Au4GaAl (P21/c) was studied in DFT-r2SCAN, where its bare plasma frequency ωpl equals 6.62 eV, its r.m.s. Fermi speed equals 10.3 ×10⁵ m/s, its product of electrical resistivity ρ and carrier mean free path λ equals 12.2 ×10⁻¹⁶ Ω m², its minimum plasma frequency equals 6.15 eV, its maximum Drude plasma frequency equals 7.28 eV and its resistivity–mean free path product along the best axis equals 10.4 ×10⁻¹⁶ Ω m².

Within DFT-r2SCAN, the palladium antimonide Pd5Sb (C2/m) is found to have a bare plasma frequency ωpl of 4.22 eV, a r.m.s. Fermi speed of 4.88 ×10⁵ m/s, a product of electrical resistivity ρ and carrier mean free path λ of 14.1 ×10⁻¹⁶ Ω m², a minimum plasma frequency of 4.06 eV, a maximum Drude plasma frequency of 4.46 eV and a resistivity–mean free path product along the best axis of 12.7 ×10⁻¹⁶ Ω m².

Within DFT-r2SCAN, the europium osmium oxide Eu3OsO7 (Cmcm) is found to have a bare plasma frequency ωpl of 0.57 eV, a r.m.s. Fermi speed of 0.48 ×10⁵ m/s, a product of electrical resistivity ρ and carrier mean free path λ of 95.5 ×10⁻¹⁶ Ω m², a minimum plasma frequency of 0.22 eV, a maximum Drude plasma frequency of 0.88 eV and a resistivity–mean free path product along the best axis of 46.5 ×10⁻¹⁶ Ω m².

Within DFT-r2SCAN, CaPdGa2 intermetallic (Cmcm) is found to have a bare plasma frequency ωpl of 5.29 eV, a r.m.s. Fermi speed of 6.97 ×10⁵ m/s, a product of electrical resistivity ρ and carrier mean free path λ of 13.1 ×10⁻¹⁶ Ω m², a minimum plasma frequency of 4.59 eV, a maximum Drude plasma frequency of 5.79 eV and a resistivity–mean free path product along the best axis of 11.8 ×10⁻¹⁶ Ω m².